Computed values

When TlGa2P3 [I-4m2] is calculated with PET-OMat-S (machine-learned potential), the unit cell volume (12 atoms) is 278.0 Å³.

We ran rVV10+SOC on barium digermanide [P6/mmm] and found that its unit cell volume is 88.37 Å³ and its number of formula units Z is 1.

When BaPtSi$_{2}$Sn [I4mm] is calculated with r²SCAN+SOC, the unit cell volume (10 atoms) is 222.1 Å³.

We ran r²SCAN+rVV10 on K3Np3HfS8 [R-3m] and found that its cell volume (hexagonal axes, Z = 3) is 1244 Å³.

When Th2SbN2 [Cmce] is calculated with PBE, the cell volume V (Z = 8) is 930.4 Å³.

We ran PBE on Cs2TaVS6 [Fm-3m] and found that its unit cell volume is 920.0 Å³ and its number of atoms in the cell is 40.

We ran WC on Nb$_{3}$Sb [Pm-3n] and found that its unit-cell volume is 143.7 Å³ and its number of atoms in the cell is 8.

When Ag4ZrTe3S [Cm] is calculated with PBEsol, the volume of the unit cell is 487.9 Å³ and the number of atoms in the cell is 18.

When CaCdCl$_{2}$F$_{2}$ [P2/m] is calculated with SevenNet-0+D3(BJ) (machine-learned potential), the cell volume is 239.5 Å³, the number of formula units Z is 2 and the volume per atom is 19.96 Å³.

We ran r²SCAN on MgZn5Al4N8 [C2] and found that its unit cell volume is 453.2 Å³, its number of formula units Z is 2 and its volume per atom is 12.59 Å³.

We ran rSCAN on Ru3Pt [Pm-3m] and found that its cell volume V (4 atoms) is 55.67 Å³.

When cubic perovskite cesium tantalate is calculated with vdW-DF3-opt1, the cell volume V is 69.06 Å³ and the number of atoms in the cell is 5.

We ran PBEsol on CaCsH$_{4}$Rb [I4mm] and found that its volume of the unit cell (Z = 2) is 300.5 Å³.

When CaMgZnAs2 [P3m1] is calculated with HSE06, the unit cell volume is 111.0 Å³ and the number of formula units Z is 1.

When Cu$_{3}$Mo [P6$_{3}$/mmc] is calculated with r²SCAN, the unit cell volume is 101.0 Å³, the number of formula units Z is 2 and the volume per atom is 12.62 Å³.

When KZrNTe [P4/nmm] is calculated with r²SCAN, the conventional cell volume (Z = 2) is 211.8 Å³.

We ran SevenNet-0 (machine-learned potential) on FeLaO$_{6}$Sc$_{2}$ [R32] and found that its unit cell volume (hexagonal axes) is 384.1 Å³ and its number of formula units Z is 3.

When sodium ferrite [R3] is calculated with r²SCAN+U, the unit cell volume (hexagonal axes) is 574.9 Å³ and the number of formula units Z is 9.

We ran PBEsol on CGeSi$_{2}$ [P-4m2] and found that its volume of the conventional unit cell (4 atoms) is 59.85 Å³ and its volume per atom is 14.96 Å³.

We ran SevenNet-0 (machine-learned potential) on Fe$_{2}$MnNi$_{4}$Pt$_{4}$ [Immm] and found that its unit cell volume is 291.4 Å³, its number of atoms in the cell is 22 and its volume per atom is 13.25 Å³.

We ran r²SCAN on AsGaOSr [P6$_{3}$mc] and found that its cell volume is 165.8 Å³ and its number of atoms in the cell is 8.

We ran PBEsol on Hg$_{2}$Mg$_{3}$STe$_{4}$ [R3m] and found that its volume of the unit cell (hexagonal axes) is 949.1 Å³ and its number of formula units Z is 3.

We ran PET-OMat-S (machine-learned potential) on NpNi2Si2 [I4/mmm] and found that its unit cell volume (10 atoms) is 148.8 Å³.

When Cs$_{3}$HO$_{8}$S$_{2}$ [C2/m] is calculated with r²SCAN, the unit cell volume (28 atoms) is 507.1 Å³.